Simulation summary

monoclinic Ag<sub>2</sub>CuScY<sub>2</sub>O<sub>6</sub> [C2, monoclinic] / r2SCAN / mean electronic relative permittivity 4.870 / long-wavelength refractive index (mean over directions) 2.207